Simulation summary

AlB2-type hafnium diboride in P6/mmm, uniaxial [1$\bar{1}$00] strain of -1%
functional: SOGGA
density of states within about 0.2 eV of the Fermi energy: 0.091 states/eV per atom
energy difference ΔE with respect to the unstrained lattice: 1.864 meV per atom
axial stress under uniaxial loading (tensile positive): -6.156 GPa